Simulation summary

Calculations on Ta$_4$Si$_3$ (I-43d) with DFT-r2SCAN yield a volume of the conventional unit cell (28 atoms) of 451.9 Å³ and a volume per atom of 16.14 Å³.

Calculations on ordered Ba$_{0.5}$Ca$_{0.5}$O (P4/mmm) with SCAN+rVV10 yield a cell volume (4 atoms) of 71.34 Å³.

With DFT-HSE06, we obtain for ordered SnSe$_{0.2}$Te$_{0.8}$ (C2/m) a unit cell volume of 621.6 Å³, a number of atoms in the cell of 20 and a volume per atom of 31.08 Å³.

Calculations on defect stannite In$_2$HgTe$_4$ with PBE0 yield a unit cell volume of 501.8 Å³ and a number of formula units Z of 2.

With rev-vdW-DF2, we obtain for Hg$_3$S$_2$O$_7$ (C2) a unit cell volume of 414.7 Å³, a number of atoms in the cell of 24 and a volume per atom of 17.28 Å³.

With DFT-PBE, we obtain for rock-salt NaF (Fm-3m) a cell volume V (Z = 4) of 103.6 Å³.

Calculations on Ba$_2$KIO$_6$ (P2$_1$/c) with DFT-r2SCAN yield a unit-cell volume of 326.6 Å³ and a number of atoms in the cell of 20.

Calculations on ordered Zn$_2$Ga$_{0.5}$Al$_{0.5}$AsSe$_2$ (Pmm2) with DFT-r2SCAN yield a unit-cell volume of 273.6 Å³ and a number of atoms in the cell of 12.

Calculations on InAlSc$_4$N$_6$ (Cmmm) with PET-OMAD-S (machine-learned potential) yield a volume of the unit cell (24 atoms) of 263.8 Å³.

With r2SCANh, we obtain for La24In7SbO48 (Cm) a cell volume (160 atoms) of 2638 Å³.

With DFT-PBE, we obtain for AgMgGe (P4/nmm) a unit-cell volume (Z = 2) of 116.9 Å³.

Calculations on BeCs$_2$O$_2$ (I4/mmm) with DFT-PBEsol yield a volume of the unit cell of 234.1 Å³ and a number of atoms in the cell of 10.